First-principles data

Li3BO (R-3m) was studied in anisotropic Eliashberg theory in PBEsol, where its Tc (aniso. Eliashberg) equals 19.7 K.